{"compound": "YScPdAg", "space_group": "P4mm, no. 99", "method": "DFT (r2SCAN)", "unscreened plasma energy of the conduction electrons [eV]": 5.62, "minimum unscreened plasma energy over polarizations [eV]": 5.32, "first (lowest) plasmon energy [eV]": 11.24, "plasmonic quality factor −ε1/ε2 at 633 nm": 0.53, "solar-weighted absorptance of an optically thick sample [%]": 39, "daylight transmission at 10 nm thickness [%]": 52}
{"compound": "Ta2NbMoP4", "space_group": "Pmm2, no. 25", "method": "DFT-PBEsol", "minimum optical phonon frequency ω_min at the Γ point (imaginary modes negative) [cm^-1]": 118.6, "λ": 0.215, "average distance an electron travels between collisions at 300 K [nm]": 10.20}
{"compound": "Mo2BC", "space_group": "Cmcm", "method": "SCAN", "P-wave velocity [km/s]": 8.30, "shear wave velocity [km/s]": 4.73, "Debye temperature TD [K]": 718, "measured": "Debye temperature = 529 K (orthorhombic, calorimetric, counted per Mo atom only)"}
{"compound": "Al4P3Sb", "space_group": "Amm2", "system": "-3.6% uniaxial strain along [100]", "method": "DFT-PBEsol", "remark": "without LO-TO splitting", "highest-frequency Γ mode without LO–TO splitting [cm^-1]": 433}